Simulation summary

PET-OMat-S (machine-learned potential) run on Hf8Ni4As3P (Cm) finished: cell volume = 544.0 Å³, number of formula units Z = 2
GGA-PBEsol run on orthorhombic HfZrS (Imm2, orthorhombic) finished: cell volume = 462.4 Å³, number of atoms in the cell = 24
PET-OMat-S (machine-learned potential) run on tetragonal La2Sb (I4/mmm, tetragonal) finished: cell volume (Z = 4) = 395.1 Å³
PET-OMat-S (machine-learned potential) run on rhombohedral Ga7P4As2Sb (R3m, rhombohedral) finished: cell volume (hexagonal axes, Z = 3) = 961.3 Å³
PET-OMAD-S (machine-learned potential) run on orthorhombic yttrium disilicide (Fddd, orthorhombic) finished: cell volume (24 atoms) = 448.7 Å³, volume per atom = 18.69 Å³
MACE-MPA-0 (machine-learned potential) run on orthorhombic MgY2O4 (Cmcm, orthorhombic) finished: cell volume = 377.9 Å³, number of atoms in the cell = 28
r2SCAN+rVV10 run on RbAgZnTe2 (P21/c) finished: cell volume = 1188 Å³, number of atoms in the cell = 40
GGA-PBEsol run on rhombohedral Pb3Hg2Te5 (R-3m, rhombohedral) finished: cell volume (hexagonal axes) = 919.5 Å³, number of formula units Z = 3